Calculated properties

[r2SCAN+rVV10] O2Rb2S2U (C2/m, no. 12): elastic constant (C11) = 46.1 GPa, elastic constant (C12) = 14.0 GPa, elastic constant (C13) = 21.5 GPa, elastic constant (C22) = 81.6 GPa, elastic constant (C23) = 26.9 GPa, elastic constant (C33) = 49.9 GPa
[r2SCAN+rVV10] Y5GeSe5 (C2/m): elastic constant (C44) = 30.4 GPa, elastic constant (C55) = 54.3 GPa, elastic constant (C66) = 32.6 GPa, elastic constant (C15) = -15.9 GPa, elastic constant (C25) = 1.3 GPa, elastic constant (C35) = 17.1 GPa
[r²SCAN] Rh2TaV (P4/mmm, no. 123): elastic constant (C11) = 297 GPa, elastic constant (C12) = 192 GPa, elastic constant (C13) = 186 GPa, elastic constant (C33) = 399 GPa, elastic constant (C44) = 125 GPa, elastic constant (C66) = 165 GPa
[r²SCAN] NiS2Se3Y6 (C2/m, no. 12): elastic constant (C46) = 13.0 GPa